| formula | space group | method | result |
|---|---|---|---|
| AlBa6Sb2 | P-62m, No. 189 | DFT-r2SCAN | mean sphere-integrated spin moment per Al atom 0.09 μ_B |
| Y4CoAl | F-43m | DFT-r2SCAN | mean sphere-integrated spin moment per Co atom 0.60 μ_B |